Calculated properties

Ti3MoC3N (R3m), -0.75% biaxial strain in the (10-10) plane | PET-MAD-S 1.6 (machine-learned potential) | energy relative to the unstrained cell 1.834 meV/atom | mean in-plane stress, positive in tension -3.859 GPa
1T-palladium diselenide (P-3m1), +2.4% uniaxial strain along [0001], other dimensions held | MACE-MPA-0 (machine-learned potential) | energy relative to the unstrained cell 1.441 meV/atom | uniaxial stress, positive in tension 0.804 GPa
Pt-Ni compound PtNi (Pmmn), +2% uniaxial strain along [001] | CHGNet 0.3.0 (machine-learned potential) | energy relative to the unstrained cell 1.169 meV/atom | uniaxial stress, positive in tension 1.307 GPa
scandium copper oxide Sc3CuO6 (P-1), +3% biaxial strain in the (010) plane | DFT-PBEsol | energy relative to the unstrained cell 19.25 meV/atom | mean in-plane stress, positive in tension 9.197 GPa
K2SnHfSe4 (P2/m), +2.25% shear strain between [100] and [010] | DFT-r2SCAN | energy relative to the unstrained cell 1.412 meV/atom | shear stress 0.713 GPa
beryllium cadmium telluride Be4CdTe5 (I-4m2), +0.8% uniaxial strain along [001] | GFN1-xTB (tight binding) | energy relative to the unstrained cell 0.393 meV/atom | uniaxial stress, positive in tension 0.669 GPa
K2Li2PtO4 (C2/m), -0.5% uniaxial strain along [001] | DFT-PBEsol | energy relative to the unstrained cell 0.088 meV/atom | uniaxial stress, positive in tension -0.455 GPa
Ga2AlN3 (I-4m2), -1.6% uniaxial strain along [110] | DFT-r2SCAN | energy relative to the unstrained cell 1.660 meV/atom | uniaxial stress, positive in tension -2.806 GPa
lithium calcium cobalt hydride LiCaCoH6 (F-43m), +1% biaxial strain in the (110) plane | DFT (LDA) | energy relative to the unstrained cell 0.432 meV/atom | mean in-plane stress, positive in tension 1.053 GPa
B8 magnesium telluride, +1% biaxial strain in the (0001) plane | r2SCAN+D3(BJ)-ATM | energy relative to the unstrained cell 1.789 meV/atom | mean in-plane stress, positive in tension 1.089 GPa
LaAgCdSb2 (P3m1), +1.5% shear strain between [11-20] and [1-100] | rev-vdW-DF2 | energy relative to the unstrained cell 0.552 meV/atom | shear stress 0.419 GPa
Yb-Ni-In compound YbNiIn2 (Cmcm), -2% uniaxial strain along [010] | MACE-MPA-0 (machine-learned potential) | energy relative to the unstrained cell 1.261 meV/atom | uniaxial stress, positive in tension -0.919 GPa
half-Heusler MnCoTe, -1.5% uniaxial strain along [111] | PET-OMat-S (machine-learned potential) | energy relative to the unstrained cell 1.631 meV/atom | uniaxial stress, positive in tension -2.048 GPa
V-Co compound V5Co (Cmmm), +0.75% biaxial strain in the (001) plane | MEAM (force field) | energy relative to the unstrained cell 1.073 meV/atom | mean in-plane stress, positive in tension 1.715 GPa
Pt-Au-Cu-Pd compound Pt2AuCu2Pd3 (C2/m), +3.6% uniaxial strain along [010] | SevenNet-l3i5 (machine-learned potential) | energy relative to the unstrained cell 4.271 meV/atom | uniaxial stress, positive in tension 2.671 GPa
Zr-Ni-Sn compound Zr2Ni2Sn (Cmmm), -0.75% biaxial strain in the (010) plane | SevenNet-l3i5 (machine-learned potential) | energy relative to the unstrained cell 0.910 meV/atom | mean in-plane stress, positive in tension -1.099 GPa